Computed values

According to DFT-r2SCAN, the gallium tantalum niobium oxide Ga4TaNb3O16 [C2, No. 5] (ε_[001] = -2.4%, uniaxial) has an energy relative to the unstrained cell of 5.653 meV/atom and a uniaxial stress, positive in tension of -6.878 GPa.
According to r2SCAN with HSE06 band edges, the point defect V_Ca in strontium calcium oxide SrCa3O4 [Pm-3m, No. 221] (growth conditions most conducive to defect formation) has a formation energy with Fermi level in mid gap of 0.05 eV.
According to HSEsol, the nickel vanadium oxide Ni3V2O8 [Cmce, No. 64] has an energy of formation of -2.1 eV per atom.
At the DFT-r2SCAN level, the vanadium ruthenium silicide V2Ru5Si [Pbam, No. 55] shows a unscreened plasma energy of free electrons of 2.84 eV, a least unscreened plasma energy over polarisations of 2.41 eV, a lowest plasmon of 17.66 eV, a sunlight absorbed by an opaque piece of 36 %, a daylight through a 10 nm film of 8 % and a width of hyperbolic range of 0.00 eV.
According to DFT-r2SCAN, NaPd2In4 [P4/mmm] has a shear modulus of 33 GPa and a Young's modulus of 87 GPa.
At the DFT-PBEsol level, In5 P2 Sb3 [Immm, No. 71] shows an energy of formation of 0.0 eV per atom.
According to r2SCAN with HSE06 band edges, the point defect V_Ga in chalcopyrite GaAlAs2 has a zero phonon line (hole capture at charge -3) of 1.22 eV, a relaxation energy (hole capture at charge -3) of 0.16 eV, a mean phonon energy (hole capture at charge -3) of 28 meV, a lower bound on the Huang Rhys factor (hole capture at charge -3) of 5.8, a classical barrier to nonradiative capture (hole capture at charge -3) of 1.73 eV and an emission peak if radiative (hole capture at charge -3) of 1.06 eV.
According to DFT-r2SCAN, the titanium aluminum germanide Ti6AlGe [P-6m2, No. 187] has a states at the Fermi level of 0.61 per eV per atom.
According to r2SCAN+rVV10 and r2SCAN, the silver copper vanadium telluride Ag2CuVTe4 [P-42m, No. 111] has a largest longitudinal e of 0.18 C/m², a largest longitudinal d of 9.7 pC/N, a largest shear d of 23.6 pC/N, a size of hydrostatic d of 0.0 pC/N, a largest longitudinal g of 106 mV m/N and a largest thickness coupling k2 of 0.9 %.
At the DFT-r2SCAN level, the Ta-Nb-W compound Ta5Nb6W [Immm, No. 71] shows an absorption of a small sphere in water (400 to 700 nm) of 14 μm²/μm³ and an absorption of a small sphere in water (700 to 1350 nm) of 5.0 μm²/μm³.
According to r2SCAN+rVV10, Br6 Cl1 Os1 [C2/c, No. 15] has a field gradient Vzz (Cl) of 52.7 ×10²¹ V/m², a field gradient's asymmetry (Cl) of 0.05, a quadrupole coupling size (Cl) of 104 MHz and a highest NQR line (Cl) of 52.1 MHz.
According to DFT-r2SCAN, the silver silicide AgSi23 [Pm-3n, No. 223] has a volume of 22 Å³ per atom.
According to r2SCAN+rVV10, Pnma CaZrO3(010) on Cmcm Sr3Sn2O7(100) has a work of separation of 2.69 J/m², a shortest distance across of 2.10 Å and an interface dipole of 1.64 eV.
At the r2SCAN+rVV10 level, La6PdTe5 [C2/m] shows an elastic constant (C11) of 94.3 GPa, an elastic constant (C12) of 33.1 GPa, an elastic constant (C13) of 47.3 GPa, an elastic constant (C22) of 95.4 GPa, an elastic constant (C23) of 46.6 GPa and an elastic constant (C33) of 81.1 GPa.
At the DFT-r2SCAN level, the (Li_Ga–F_N) defect complex in gallium nitride GaN shows a transition level above valence band (+1/0) of -0.05 eV.
According to DFT-r2SCAN, the (210) facet of tantalum nickel boride TaNiB2 [Pnma, No. 62] (spin polarization neglected) has a work function of 4.7 eV.